{"formula": "ZrPt5Si", "sg": "#123", "xc": "DFT-r2SCAN", "optical absorption per unit volume of a small spherical particle in water between 400 and 700 nm [μm²/μm³]": 7.8, "optical absorption per unit volume of a small spherical particle in water between 700 and 1350 nm [μm²/μm³]": 2.0}
{"formula": "La2CoIr4As3", "sg": "#115", "xc": "r2SCAN+SOC", "Co orbital magnetic moment (spin quantization axis along c) [Bohr magnetons]": 0.064, "orbital moment of Co for a-axis magnetisation [Bohr magnetons]": 0.068}
{"formula": "Cu2HgGeTe3S", "sg": "#8", "case": "(110) slab, top layer half a plane of Hg, then Te", "xc": "r2SCAN+rVV10", "average surface energy of the two slab faces [J m-2]": 0.48, "azimuthally averaged mean surface stress (tensile > 0) [N/m]": 0.2}
{"formula": "Sr4N2HI", "sg": "R-3m", "xc": "PET-OMat-S (machine-learned potential)", "bulk modulus K [GPa]": 37}
{"formula": "Pd2SnGe", "sg": "#31", "xc": "DFT-r2SCAN", "DOS at the Fermi level (SOC included) [per eV per atom]": 0.26}
{"formula": "CuFe2O2F4", "sg": "P42nm", "xc": "r2SCAN+U", "average volume per atom [Å³/atom]": 11.1}
{"formula": "CsNbF6", "sg": "R-3", "xc": "DFT-r2SCAN", "rms atomic displacement of cesium per Cartesian direction at 0 K [Å]": 0.052, "rms atomic displacement of niobium per Cartesian direction at 0 K [Å]": 0.047, "rms atomic displacement of fluorine per Cartesian direction at 0 K [Å]": 0.082}
{"formula": "CsMn4As3", "sg": "#123", "xc": "DFT-r2SCAN", "energy above hull (E_hull) [meV atom⁻¹]": 0.0, "cohesive energy (E_coh) [eV per atom]": 3.36, "mass density [g cm⁻³]": 5.04}
{"formula": "melt-quenched amorphous Ta0.2857O0.7143", "case": "electrons trapped by the film itself, mean over sites", "xc": "DFT-HSE06", "remark": "this method failed its lab check; a learned potential made the glass", "transition level ε(0/-1) measured from the VBM [eV]": 4.60, "transition level ε(0/-1) measured down from the CBM [eV]": 0.28, "transition level ε(-1/-2) measured from the VBM [eV]": 4.71, "transition level ε(-1/-2) measured down from the CBM [eV]": 0.18, "transition level ε(0/-2) measured from the VBM [eV]": 4.65, "transition level ε(0/-2) measured down from the CBM [eV]": 0.23}
{"formula": "Rb3InBi2", "sg": "Ibam", "xc": "r2SCAN+rVV10", "formation energy [eV per atom]": -0.48}
{"formula": "Ba3AlSb3", "sg": "#64", "xc": "HSE06+SOC", "intrinsic a-axis thermopower at 600 K [μV K⁻¹]": -188, "intrinsic a-axis thermopower at 900 K [μV K⁻¹]": -114, "Seebeck coefficient along c at zero doping and T = 900 K [μV K⁻¹]": -80}
{"formula": "C4H14Br4N2Pb", "sg": "P-1", "case": "(112) surface, ending in 2 Br over H7Br, from the bulk band edges", "xc": "r2SCAN+rVV10", "surface ionization potential [eV]": 5.94}
{"formula": "La2NiAl", "sg": "#160", "xc": "DFT-r2SCAN", "wavelength at the reflectance minimum [nm]": 580, "minimum reflectance of the dip [%]": 56}
{"formula": "GdNi7O12", "sg": "Im-3", "xc": "DFT-HSE06", "theoretical Eg (one spin channel) [eV]": 3.10}
{"formula": "Nb2MoO8", "sg": "#1", "case": "+2.4% biaxial strain in the (001) plane", "xc": "MN12-SX", "theoretical minimum direct band gap [eV]": 4.347}
{"formula": "ZrCu2Si2", "sg": "I4/mmm", "xc": "r2SCAN, harmonic", "r2SCAN frequency of the lowest optical mode at Γ (negative values denote imaginary frequencies) [cm^-1]": 150, "r2SCAN frequency of the highest-lying Γ phonon before the LO-TO correction [cm^-1]": 528, "lowest cell-doubling phonon frequency (r2SCAN, negative if imaginary) [cm^-1]": 100, "largest imaginary phonon frequency (r2SCAN, given as negative, 0 if none) [cm^-1]": 0, "highest phonon frequency calculated with r2SCAN [cm^-1]": 528, "mode-averaged phonon frequency ω_avg from the r2SCAN meta-GGA [cm^-1]": 235}
{"formula": "Ac2MgCrO6", "sg": "#14", "xc": "r2SCAN+U", "Cr local moment [Bohr magnetons]": 1.67}
{"formula": "Y4BS3", "sg": "#65", "xc": "DFT-r2SCAN", "stiffness matrix element C11 [GPa]": 168, "stiffness matrix element C12 [GPa]": 34.0, "stiffness matrix element C13 [GPa]": 69.7, "stiffness matrix element C22 [GPa]": 203, "stiffness matrix element C23 [GPa]": 32.0, "stiffness matrix element C33 [GPa]": 173}
{"formula": "BaLa2S4", "sg": "I-42d", "case": "at 600 K", "xc": "r2SCAN+rVV10", "lattice thermal conductivity along the a axis [W m-1 K-1]": 1.1, "b-axis lattice thermal conductivity [W m-1 K-1]": 1.1, "phonon thermal conductivity parallel to c [W m-1 K-1]": 1.1}
{"formula": "Sr8RhSi2O14", "sg": "C2", "xc": "DFT-r2SCAN", "energy above hull (E_hull) [meV atom⁻¹]": 1, "cohesive energy (E_coh) [eV per atom]": 5.71, "mass density [g cm⁻³]": 4.95}
{"formula": "Mg3Ni", "sg": "#62", "xc": "DFT-r2SCAN", "ε1 at 633 nm": -13, "ε2 at 633 nm": 22}
{"formula": "TaNb5Ru6", "sg": "Immm", "xc": "DFT-r2SCAN", "mean ε2 over 800–2500 nm (interband only, no Drude term)": 41}
{"formula": "Rb2UO4", "sg": "#139", "xc": "DFT-r2SCAN", "theoretical spin-orbit-corrected direct band-gap energy [eV]": 1.84}
{"formula": "Mg4PdPtSi2", "sg": "#187", "xc": "DFT-r2SCAN", "optical absorption per unit volume of a small spherical particle in water between 400 and 700 nm [μm²/μm³]": 14, "optical absorption per unit volume of a small spherical particle in water between 700 and 1350 nm [μm²/μm³]": 6.0}
{"formula": "Li2CuPS4", "sg": "#121", "xc": "PBEsol0", "theoretical bandgap [eV]": 3.60}
{"formula": "SnGeO4", "sg": "Cm", "xc": "MACE-MPA-0 (machine-learned potential)", "formation energy [eV per atom]": -1.64}
{"formula": "Ba4Cu2O7", "sg": "#14", "case": "(001) slab, top layer O, then Ba, O and Cu, from the bulk band edges", "xc": "DFT-r2SCAN", "conduction band minimum below the vacuum level [eV]": 3.12}
{"formula": "W3MoSe8", "sg": "#187", "case": "Ge dopant on a Se site", "xc": "r2SCAN+rVV10, against HSE06's band edges", "defect-related photoluminescence (PL) peak energy [eV]": 0.82, "classical capture barrier height in the configuration coordinate diagram [eV]": 0.69}
{"formula": "ZnTa2O6", "sg": "P42/mnm", "xc": "TASK", "theoretical largest energy gap near the Fermi level [eV]": 3.977, "theoretical E_LUMO − E_HOMO [eV]": 3.977, "experimental value": "ZnTa2O6 (Pbcn): band gap = 4.36 eV"}
{"formula": "MgZnO2", "sg": "#65", "case": "+1% biaxial strain in the (001) plane", "xc": "DFT-r2SCAN", "energy relative to the unstrained structure [meV atom⁻¹]": 1.065, "avg. in-plane stress (+ = tension) [GPa]": 1.477}
{"formula": "Ta8Rh", "sg": "I4/mmm", "xc": "DFT-r2SCAN", "electronic density of states at the Fermi level N(EF) [per eV per atom]": 0.81}
{"formula": "Mo0.25V0.75", "sg": "#229", "case": "configurationally random alloy", "xc": "DFT-r2SCAN", "formation energy [eV per atom]": -0.07}